Computed values

As$_2$Rb$_2$Si (space group Ibam, orthorhombic) by r2SCAN meta-GGA -> total magnetic moment 0.00 μB per formula unit
C$_6$FSr (space group P6$_3$/mmc, hexagonal) by r2SCAN meta-GGA -> total magnetic moment 0.00 μB per formula unit